Computed values

PBEsol gives CsLuCdS3 in Cmcm a unit cell volume of 648.3 Å³, a number of formula units Z of 4 and a volume per atom of 27.01 Å³.

PBEsol gives monoclinic InBPAs in No. 6 a unit cell volume of 150.1 Å³ and a number of atoms in the cell of 8.